DFT results

At the r2SCAN meta-GGA level, a neutral Au antisite on the Ge site (Au_Ge) (site 1 of 3) in tetragonal Ca2AuCu3Ge4 (P-4m2) (30-atom cell, from the pure elements) shows an E_f of -0.1 eV. According to r²SCAN+D3(BJ), a neutral Mg vacancy (site 4 of 5) in anti-B-sesquioxide-type Mg3N2 (C2/m) (45-atom cell, Mg-rich) (remark: doubtful: it includes the strain energy of another functional's geometry) has an E_f of 5.1 eV. According to r²SCAN+rVV10, a neutral S monovacancy (V_S) in β-CsBiS2 (S-rich) has an E_f of 1.8 eV. At the r2SCAN meta-GGA level, a neutral N interstitial defect (N_i) in tetragonal Ir5Co4 (I4/mmm) (27-atom cell, from the pure elements) (remark: not the ground state) shows an E_f of 1.4 eV. According to r2SCAN meta-GGA, a neutral H interstitial defect (H_i) in tetragonal Ba2LaTi2O7 (I4/mmm) (24-atom cell, from the pure elements) has an E_f of -0.2 eV. According to r2SCAN meta-GGA, a neutral Pt antisite on the Ga site (Pt_Ga) in tetragonal MnIrPtGa (I-4m2) (32-atom cell, from the pure elements) has an E_f of 1.1 eV. At the rev-vdW-DF2 level, a neutral Ge monovacancy (V_Ge) in trigonal Sc3Ir3Ge2Si (P31m) (27-atom cell, from the pure elements) (remark: doubtful: it includes the strain energy of another functional's geometry) shows an E_f of 3.3 eV. At the r2SCAN meta-GGA level, a neutral O monovacancy (V_O) in triclinic Cu4TaW3O16 (P1) (O-rich) shows an E_f of 0.6 eV. At the r2SCAN meta-GGA level, a neutral S monovacancy (V_S) in monoclinic CsRh5S8 (C2/m) (site 4i at 0.08 0 0.63, S-rich) shows an E_f of 2.1 eV. At the r2SCAN meta-GGA level, a neutral La monovacancy (V_La) (6-fold site) in tetragonal La3Rh2C2N3 (I4/mmm) (50-atom cell, from the pure elements) shows an E_f of 3.7 eV. At the DFT (PBEsol) level, a neutral Pt antisite on the Co site (Pt_Co) in orthorhombic Y5Co2Pt (Fmmm) (32-atom cell, from the pure elements) shows an E_f of -1.9 eV. Experiment gives Co (fcc, Fm-3m) a vacancy formation energy of 1.25 eV (polycrystal, 833 to 1333 K, inferred from quenched-in internal friction, attribution to single vacancies uncertain, quenching). According to r2SCAN meta-GGA, a neutral single vacancy (V_Co) in face-centered cubic cobalt metal (Co-rich) has an E_f of 1.8 eV. According to DFT-LDA, a neutral Sn monovacancy (V_Sn) (site 1 of 2) in monoclinic Pb3Sn2HgTe6 (Pm) (24-atom cell, from the pure elements) has an E_f of 1.0 eV. According to MACE-MPA-0 (machine-learned potential), a neutral Ga-on-In antisite (site 1 of 2) in In4GaAl3Sb8 (R3m) (32-atom cell, from the pure elements) has an E_f of -0.1 eV. According to PET-OMat-S (machine-learned potential), a neutral In monovacancy (V_In) (site 2 of 2) in monoclinic CsKIn2I4 (P2/m) (32-atom cell, from the pure elements) has an E_f of 0.5 eV. At the HSE06 hybrid DFT level, a neutral O interstitial defect (O_i) in tetragonal MgYPd5P2 (P4/mmm) (36-atom cell, from the pure elements) (remark: doubtful: it includes the strain energy of another functional's geometry) shows an E_f of -0.2 eV. According to r²SCAN+rVV10+SOC, a neutral Pb vacancy (site 2 of 2) in Pb2TiSnO6 (R3) (30-atom cell, from the pure elements) has an E_f of 4.5 eV. According to r2SCAN meta-GGA, a neutral Lu monovacancy (V_Lu) in orthorhombic LuTiO3 (Pnma) (Lu-rich) has an E_f of 2.8 eV. At the r²SCAN+rVV10 level, a neutral Pb vacancy (next to 2 Se and 4 Te) in Pb3Sn3SeTe5 (P2/m) (24-atom cell, from the pure elements) (remark: doubtful: it includes the strain energy of another functional's geometry) shows an E_f of 1.4 eV.